Simulation summary

formula & space group & system & method & vacuum work function [eV] \\
\hline
tetragonal V2S & P4/nmm & (0 0 1) surface plane, outermost layer S, subsurface V & r2SCAN+rVV10 & 4.44 \\